DFT results

Within r2SCAN+U, manganese indium oxide (MnInO$_{3}$) in P$\bar{1}$, no. 2 is found to have a C44 of 67.1 GPa, a C55 of 84.1 GPa, a C66 of 79.1 GPa, a C14 of -1.2 GPa, a C15 of -8.9 GPa and a C16 of 26.1 GPa.
Ca2Au2Bi in Cmmm was studied in r2SCAN+rVV10, where its unscreened free-carrier plasma energy ħω_p equals 5.10 eV, its smallest principal Drude plasma energy ħω_p equals 3.90 eV, its first (lowest) plasmon energy equals 11.42 eV, its solar absorptance at zero transmittance equals 42 % and its width of the photon-energy range with hyperbolic dispersion equals 0.27 eV.
indium aluminum molybdenum oxide (In$_{2}$AlMoO$_{6}$) in R3, no. 146 (T/K = 600) was studied in r2SCAN+U, where its median MFP of heat-carrying phonons equals 41 nm, its thermal-conductivity-weighted median phonon group velocity equals 3.6 km s⁻¹ and its median relaxation time of heat-carrying phonons equals 9.3 ps.
Al$_{2}$Ga$_{3}$AsSb$_{4}$ in R3m, no. 160 (-2.4% strain applied along the [0001] axis) was studied in HSE06 hybrid DFT, where its V/N equals 27.5 Å³ per atom.
The Se 3d5/2 core level of Ag3NSeO3 in R3c was studied in HSE06 hybrid DFT, where its core-electron binding energy (CEBE) measured from the VB top equals 57.30 eV.
Within r2SCAN+rVV10, the (100) face of VAgP$_{2}$S$_{6}$ in P2/c, no. 13 (S-terminated, with 2 S beneath, from the bulk band edges) is found to have a surface ionization potential (IP) of 6.11 eV.
Within DFT-LDA, RbAsS2 in Cc (remark: doubtful) is found to have a hole effective mass (harmonic mean over directions) of 2.004 m_e.
Within r2SCAN meta-GGA, sodium strontium bismuth oxide (NaSr$_{3}$BiO$_{6}$) in R$\bar{3}$c, no. 167 is found to have a computed direct band gap with SOC of 2.74 eV.
sodium lithium vanadium sulfide (NaLiV$_{2}$S$_{4}$) in P$\bar{3}$m1, no. 164 was studied in rVV10, where its hole effective mass (harmonic mean over directions) equals 1.106 m_e, its arithmetic mean of the Voigt and Reuss shear moduli equals 53.11 GPa, its isotropic Young's modulus in the Voigt–Reuss–Hill (VRH) scheme equals 129.8 GPa, its elastic constant C$_{11}$ equals 165.8 GPa and its elastic constant C$_{12}$ equals 46.90 GPa.
Within r2SCAN meta-GGA, a Ga-on-Pt substitution (Ga$_{Pt}$) (site 1 of 2) in Ni3Ti-type Pt$_{3}$Ti (site fraction 1/24) is found to have a N(E) within ~0.4 eV of E$_{F}$ of 0.606 states/eV per atom.
Mg3MnSe4 in P-43m was studied in r2SCAN+rVV10, where its C11 equals 64.2 GPa, its C12 equals 45.8 GPa and its C44 equals 24.1 GPa.
KNaTe in Pnma (at 300 K) was studied in r2SCAN+rVV10, where its median MFP of heat-carrying phonons equals 20 nm, its thermal-conductivity-weighted median phonon group velocity equals 1.7 km s⁻¹ and its median relaxation time of heat-carrying phonons equals 11 ps.
Within r2SCAN with spin–orbit coupling, conduction-band electrons in titanium tin oxide (TiSn$_{3}$O$_{8}$) in Immm, no. 71 is found to have a Seebeck coefficient α for a doping density of 1e+18/cm³ at 600 K of -672 uV/K, a Seebeck coefficient α for a doping density of 1e+19/cm³ at 600 K of -474 uV/K, a Seebeck coefficient α for a doping density of 1e+20/cm³ at 600 K of -283 uV/K and a Seebeck coefficient α for a doping density of 1e+21/cm³ at 600 K of -121 uV/K.
Within r2SCAN meta-GGA, Zn$_{2}$SiGeP$_{3}$Sb in P1, no. 1 is found to have a bulk modulus K of 77 GPa.
Within r2SCAN+U, TiMn$_{16}$Si$_{15}$O$_{48}$ in P1, no. 1 is found to have a net magnetic moment μ of 0.00 Bohr magnetons per atom.
Within r2SCAN+rVV10 shifted to the HSE06 gap, Cs2RbI3 in P-3m1 is found to have a direct absorption onset at α = 1 μm⁻¹ of 4.97 eV, a computed offset of the absorption onset above the band gap of 0.02 eV, a direct absorption onset at α = 10 μm⁻¹ of 5.46 eV, a linear absorption coefficient (direct transitions, 589 nm) of 0.00 per μm and a limiting efficiency of a 0.5-micrometre-thick solar cell based on the direct absorption spectrum of 0.0 %.